DFT results

With r2SCAN+rVV10, we obtain for tetragonal TiH₂(101) on top of cubic LiCl(100) (remark: this method failed a lab check: work of separation) a work of separation of 0.25 J/m².
With r2SCAN meta-GGA, we obtain for D023 MnPd3 (space group I4/mmm) a rms displacement along one axis at 298 K (Mn) of 0.081 Å and a rms displacement along one axis at 298 K (Pd) of 0.075 Å.